Computed values

formula & symmetry & system & method & remark & result \\
\hline
La1 Sn1 Zn1 & P63/mmc, #194 & - & DFT-r2SCAN & - & per-atom electron population of the occupied Sn(5s) states 1.4; occupied Sn 5s band center relative to the Fermi level -7.60 eV; per-atom electron population of the occupied Sn(5p) states 3.4; occupied Sn 5p band center relative to the Fermi level -2.18 eV \\
Ag2 Hg1 S1 Sn1 Te3 & Cm, #8 & excess electron self-trapped as a small polaron & r2SCAN+rVV10 & no self-trapped carrier was found & self-trapping energy E_ST 0.00 eV \\
N1 Sn1 Zr3 & Cmcm, #63 & - & DFT-r2SCAN & - & Fermi-level DOS projected onto Zr 4d orbitals (per eV per Zr atom) 0.55; Fermi-level DOS projected onto Sn 5s orbitals (per eV per Sn atom) 0.009; Fermi-level DOS projected onto Sn 5p orbitals (per eV per Sn atom) 0.16; Fermi-level DOS projected onto N 2p orbitals (per eV per N atom) 0.035 \\
Na2Co2(C2O4)3·2H2O & P21/c, #14 & - & r2SCAN+U+rVV10 & - & magnetization M 0.00 μB per atom \\
Cs2Mg3H8 & C2/m & - & DFT-r2SCAN & - & m_h* (∥ b) 0.73 m₀; valence-band hole effective mass at an angle of 8° to c 2.9 m₀; hole effective mass at 8° from the normal to the bc plane 7.0 m₀ \\
Hg2 Mg3 Se1 Te4 & R3m, #160 & (0001) plane strained biaxially by +2% & DFT-HSE06 & - & atomic volume 33.7 A^3/atom \\
Cu1 Pd1 Ta1 & P-6m2, #187 & - & DFT-r2SCAN & - & small-sphere absorption in water over the 400–700 nm range 11 μm²/μm³; small-sphere absorption in water over the 700–1350 nm range 5.9 μm²/μm³ \\
Br3 Ca1 H4 N1 & Pnma, #62 & - & r2SCAN+rVV10 & - & distance to the convex hull 0.0 meV per atom; cohesive energy of the solid 3.48 eV per atom; density 3.06 g cm⁻³ \\
BiVO4 & C2/c & - & DFT-HSE06 & - & calculated band gap E_g 4.52 eV \\
As1 Au1 Mg1 & F-43m, #216 & - & DFT-r2SCAN & - & atomic volume 20.1 A^3/atom \\
hafnium zirconate & P21/c, #14 & - & GW (G0W0 from r2SCAN) & - & calculated band gap E_g 5.90 eV \\
Fe9 Rh7 & Pm-3m, #221 & - & DFT-r2SCAN & - & C11 302 GPa; C12 164 GPa; C44 120 GPa \\